| crystal | space group | functional | conventional cell volume (8 atoms) [Å³] |
|---|---|---|---|
| BaUO2F4 | P-1 | DFT (r2SCAN) | 123.6 |